Calculations on δ′-NbN [P63/mmc] with LDA yield a minimum optical phonon frequency ω_min at the Γ point (imaginary modes negative) of 184.6 cm-1. With PBEsol, we obtain for RhSn2 [Fm-3m] (+2% biaxial strain in the (001) plane, other dimensions held) a minimum optical phonon frequency ω_min at the Γ point (imaginary modes negative) of 127.8 cm-1.